Compound; Symmetry; Functional; Remark; Result
LiAlO2; P63mc; DFT (PBE); -; "conventional cell volume (8 atoms) 67.04 Å³; volume per atom 8.380 Å³"
SrCaLa2Cu; P4/mmm; MACE-MPA-0 (machine-learned potential); -; "conventional cell volume 190.3 Å³; number of atoms in the cell 5"
Hg6SSe5; Cm; DFT-LDA; -; "conventional cell volume (Z = 2) 661.4 Å³; volume per atom 27.56 Å³"
CuAu-ordered Ga0.5Al0.5As; P-4m2, No. 115; GFN1-xTB (tight binding); -; "conventional cell volume 91.24 Å³; number of atoms in the cell 4"
Zr3Te; Pm-3n; SCAN+rVV10; -; "conventional cell volume (Z = 2) 173.4 Å³; volume per atom 21.68 Å³"
trigonal MoN4Nb2Ti; P3m1, No. 156; DFT (PBE); -; "conventional cell volume 83.53 Å³; number of formula units Z 1"
monoclinic GePtRuSi; P21, No. 4; DFT (PBE); -; "conventional cell volume 115.0 Å³; number of formula units Z 2; volume per atom 14.37 Å³"
monoclinic F6HPd; C2/m, No. 12; r2SCAN+D3(BJ); doubtful; "conventional cell volume 184.3 Å³; number of formula units Z 2; volume per atom 11.52 Å³"
VCr3Ru4Pt3Be3; P4mm; r2SCAN meta-GGA; -; "conventional cell volume (Z = 1) 175.8 Å³; volume per atom 12.56 Å³"
tetragonal ordered ZrIn0.5Al0.5; P4/mmm, No. 123; DFT (PBEsol); -; conventional cell volume (4 atoms) 79.94 Å³
monoclinic GeIr2PtS4; Cc, No. 9; r2SCAN meta-GGA; -; conventional cell volume (Z = 4) 530.2 Å³
Ga2TiO5; Pnma; r2SCAN meta-GGA; -; conventional cell volume (Z = 4) 354.9 Å³